Simulation summary

tripotassium phosphide (space group P6_3/mmc, #194) by r2SCAN+rVV10 → E above hull 0.0 meV/atom, cohesive energy 1.94 eV/atom, crystallographic density Dx 1.80 g/cm^3
amorphous Si66Zr19Mg15 oxynitride with 35% N by r2SCAN+rVV10 (remark: a learned potential made the glass; this method failed its lab check; its conductivities tend to be low) → κAF at 300 K 0.966 W/mK, thermal diffusivity D at T = 300 K 0.456 mm²/s
Be3HgSe4 (space group P-43m, #215) by r2SCAN-L → formation energy per atom -0.61 eV/atom
AlPt7Ca2P3 (space group I-4m2, #119) by DFT (r2SCAN) → average Bader charge of Ca 1.44 e, average Bader charge of Pt -0.66 e, average Bader charge of Al 2.09 e, average Bader charge of P -0.13 e
WNi3Rh2 (space group Cmmm) by DFT (r2SCAN) → shortest Ni–Rh bond length 2.55 angstrom, shortest W–Rh bond length 2.55 angstrom, closest Ni–Ni contact distance 2.59 angstrom
non-crystalline Si30.5Y3.6Ta1.8O50.7N13.5 by a learned potential → dens. 3.040 g/cm^3, atomic density (N) 73.217 atoms/nm³, average cation coordination number 4.262
Sc4S3 (space group Cmmm) by DFT (r2SCAN) → rms displacement u_rms of Sc along [100] at T = 298 K 0.084 angstrom, rms vibrational amplitude of Sc in the b direction at 298 K 0.086 angstrom, √⟨u_c²⟩ of Sc at 298 K 0.087 angstrom, rms displacement u_rms of S along [100] at T = 298 K 0.079 angstrom, rms vibrational amplitude of S in the b direction at 298 K 0.076 angstrom, √⟨u_c²⟩ of S at 298 K 0.074 angstrom
Al7Nb (space group Fm-3m, #225) by hybrid DFT (HSE06) → calculated electronic band gap 0.00 eV
In5Gd3O12 (space group P-3m1, #164) by DFT (r2SCAN) → crystallographic density Dx 7.22 g/cm^3, energy relative to competing phases 48 meV/atom, cohesive energy 5.42 eV/atom
Mn3NiCu2O8 (space group R-3m, #166), at 300 K by r2SCAN+U → 50% thermal conductivity accumulation frequency at 100 nm grain size 88 cm^-1, 90% thermal conductivity accumulation frequency at 100 nm grain size 236 cm^-1
PaHBr6 (space group P-1) by hybrid DFT (HSE06) → calculated electronic band gap 3.29 eV
Ag2TiF6 (space group P-31m) by DFT (r2SCAN) (remark: has imaginary modes) → highest polar LO phonon frequency 668 cm^-1
stibnite diantimony trisulfide (space group Pnma, #62), on the r2SCAN+rVV10 structure by r2SCAN+rVV10 with independent particles and r2SCAN+rVV10's gap (remark: at long wavelengths) → refraction index 3.52, optical anisotropy Δn 0.606; vs measured: refractive index = 3.308 (at 1550 nm, crystalline state, ellipsometry), size of the birefringence = 0.61 (stibnite, single crystal, at 610 nm, difference of two measured principal indices)
Ag2InAlTe4 (space group I-4), electrons by HSE06 with spin–orbit coupling → thermoelectric power (TEP) at 300 K with doping of 1e+18 per cubic centimetre -228 μV K⁻¹, thermoelectric power (TEP) at 300 K with doping of 1e+19 per cubic centimetre -80 μV K⁻¹, thermoelectric power (TEP) at 300 K with doping of 1e+20 per cubic centimetre -47 μV K⁻¹
Mo2Ta5 (space group C2/m, #12) by EAM (force field) → K0 207 GPa
BiYCaSrO6 (space group P-4n2, #118) by DFT (r2SCAN) → volume per atom 14.5 Å³ per atom